## Pa3AcO8 (R-3m)
HSE results
calculated E_g (one spin channel): 5.55 eV

## Rh3La4Si (Pmm2)
r²SCAN results
La 5d projected DOS at the Fermi level (states/eV per La atom): 0.52
La 4f projected DOS at the Fermi level (states/eV per La atom): 0.062
Rh 4d projected DOS at the Fermi level (states/eV per Rh atom): 0.24
Si 3p projected DOS at the Fermi level (states/eV per Si atom): 0.60

## Ir4Zn3Ga (I4/mmm)
r²SCAN results
N(E_F): 0.36 per eV per atom

## LaIr2Al3 (Cmcm)
r²SCAN results
interband part of Im ε(ω) at a photon energy of 0.5 eV: 46
interband part of Im ε(ω) at a photon energy of 0.75 eV: 46
interband part of Im ε(ω) at a photon energy of 1 eV: 45
interband part of Im ε(ω) at a photon energy of 1.25 eV: 29
interband part of Im ε(ω) at a photon energy of 1.5 eV: 20
interband part of Im ε(ω) at a photon energy of 2 eV: 14

## wurtzite BP (P63mc), S(P)
r2SCAN with HSE06 band edges results
remark: further charges may be stable
no. of unpaired e⁻ (charge +1): 0.00
no. of unpaired e⁻ (charge 0): 1

## Co2Hf3Si3 (Cmcm)
r²SCAN results
single-crystal elastic constant C11: 292 GPa
single-crystal elastic constant C12: 142 GPa
single-crystal elastic constant C13: 92.3 GPa
single-crystal elastic constant C22: 303 GPa
single-crystal elastic constant C23: 92.1 GPa
single-crystal elastic constant C33: 351 GPa

## CoAu2Cu3Sn6 (P3m1)
GGA-PBEsol results
near-Fermi-level density of states (DOS, window half-width ≈ 0.4 eV): 0.437 states/eV per atom

## Pt4Ir3 (Imm2)
SevenNet-0 (machine-learned potential) results
E_f: 0.05 eV/atom

## USr2Li2Te5 (C2/m)
r2SCAN+rVV10 results
absolute value of eQV_zz/h at the strontium nucleus: 20.2 MHz
highest pure quadrupole resonance frequency of strontium: 3.32 MHz

## ordered CdTe0.25Se0.5S0.25 (I-42m)
r2SCAN+rVV10 and r2SCAN results
remark: signs depend on the cell's orientation
piezoelectric constant e14: 0.21 C/m²
piezoelectric constant e36: 0.19 C/m²

## AlNiHf (P-62m)
r²SCAN results
V/N: 15.4 Å^3/atom

## Mo6WNb2 (C2/m)
r²SCAN results
unscreened Drude plasma frequency ħω_p: 7.39 eV
smallest principal Drude plasma energy ħω_p: 7.30 eV
energy of the lowest-lying plasmon: 11.02 eV
plasmonic quality factor −ε_1/ε_2 at 633 nm: 0.07
α_s (opaque sample): 33 %
light transmittance τ_v of a 10 nm layer: 15 %

## Sn12AgPd11Mg9Li15 (P3m1), wavelength: 633, thickness: 10
GGA-PBEsol results
lowest principal plasma energy: 5.48 eV
ratio of the second-largest to the largest principal plasma energy: 1
width of the transparency window above the lowest plasmon: 0.00 eV
optical reflectance for 633 nm light: 22 %
plasmonic quality factor −ε_1/ε_2 at 633 nm: 0.10
L*: 55

## BaLaPd2As2 (P-3m1)
PET-OMat-S (machine-learned potential) results
lowest optical phonon frequency at Γ (imaginary shown as negative): 62.43 cm^-1

## Bi5In2Ba2 (P4/mmm)
r2SCAN+rVV10 results
occupation n_5p per Ba atom: 6.0
mean energy of the filled barium 5p states measured from the Fermi level: -14.03 eV
occupation n_5s per In atom: 1.2
mean energy of the filled indium 5s states measured from the Fermi level: -5.78 eV
occupation n_5p per In atom: 2.3
occupation n_6s per Bi atom: 1.9

## wurtzite AlN, O(N)-V(N) complex
PBE0 results
metastable E(2+/3+) - E_VBM: 0.80 eV

## Y3CuZn2 (P4/mmm), (110) surface, 9.8 Å film
GGA-PBEsol results
near-Fermi-level density of states (DOS, window half-width ≈ 0.2 eV): 0.955 states/eV per atom

## Co2MnY2 (Immm)
GGA-PBEsol results
lowest optical phonon frequency at Γ (imaginary shown as negative): 111.8 cm^-1

## VZrHfN2 (R3m)
PET-OMAD-S (machine-learned potential) results
remark: without LO-TO splitting
maximum zone-center phonon frequency (no LO-TO splitting): 543 cm^-1

## MoTbO4Cl (C2/m)
r²SCAN results
average second-order on-site IFC of Tb atoms: 188 N/m
average second-order on-site IFC of Mo atoms: 973 N/m
average second-order on-site IFC of O atoms: 262 N/m
average second-order on-site IFC of Cl atoms: 68 N/m

## NiPt7 (Fm-3m)
AM05 results
near-Fermi-level density of states (DOS, window half-width ≈ 0.2 eV): 1.667 states/eV per atom
spin polarization around the Fermi energy: -25.57 %
maximum site-projected spin moment: 0.877 μB

## C19H17NO3 (P-1)
r2SCAN+rVV10 results
electron effective mass m_e* at 10° to [1−11]: 17 m0

## LiBaPuS3 (P21/m)
r2SCAN+rVV10 results
effective valence band density of states (300 K): 2.3e+19 per cm³
separation of the two highest valence bands in the VBM spin channel: 0.23 eV
depth of the opposite-spin valence-band top below the VBM: 1.64 eV

## RhCoSr3O6 (C2/c)
r2SCAN+U results
one-dimensional r.m.s. amplitude of vibration of strontium atoms at 0 K: 0.038 Å
one-dimensional r.m.s. amplitude of vibration of cobalt atoms at 0 K: 0.047 Å
one-dimensional r.m.s. amplitude of vibration of rhodium atoms at 0 K: 0.030 Å
one-dimensional r.m.s. amplitude of vibration of oxygen atoms at 0 K: 0.058 Å

## amorphous 32Ga2O3·32In2O3·36.1ZnO
r2SCAN+rVV10 results
remark: a learned potential made the glass; this method failed its lab check; its conductivities tend to be low
Allen–Feldman thermal conductivity κ_AF at 300 K: 0.779 W/m-K
300 K thermal diffusivity: 0.306 mm²/s

## FeRbF6 (R-3)
HSE results
calculated energy gap: 3.49 eV

## zinc-blende ZnSe (F-43m), Zn(i), growth conditions most conducive to defect formation
r2SCAN with HSE06 band edges results
remark: further charges may be stable
defect formation energy with E_F halfway between the VBM and CBM: 1.67 eV

## Hf2Nb2Au (I4/mmm)
r²SCAN results
L* (CIELAB colour): 81
CIE 1976 a* coordinate: -1
yellowness (b*): 3
metric chroma C*_ab: 3

## MnKCl3 (Pnma)
r2SCAN+U results
m_e*[010]: 1.3 m0
electron mass parallel to the c-axis: 1.3 m0
electron m* (∥ a): 1.3 m0

## Ba(IO3)2·H2O (C2/c)
HSE results
ε_∞: 3.08
real part of the refractive index: 1.75
double refraction: 0.112
sub-bandgap reflectance: 0.075
clamped-ion polarisability: 17.6 Å³ per formula unit

## TaNiRuZn (F-43m)
r²SCAN results
absorption cross section per particle volume (C_abs/V) for a small sphere immersed in water, 400 to 700 nm: 10 μm²/μm³
absorption cross section per particle volume (C_abs/V) for a small sphere immersed in water, 700 to 1350 nm: 4.8 μm²/μm³

## Ru2NiCuO6 (P-1)
r2SCAN+U results
E_f: -1.02 eV/atom